First-principles data

HSE gives monoclinic Mg2NaKSi4O10F2 (C2/m, monoclinic) a calculated electronic band gap of 7.27 eV.